Calculated properties

We ran HSE06 hybrid DFT on Ba2AlO4 in I4/mmm (on the lattice of Ba2InO4) and found that its near-Fermi-level density of states (DOS, window half-width ≈ 0.2 eV) is 0.590 states/eV per atom.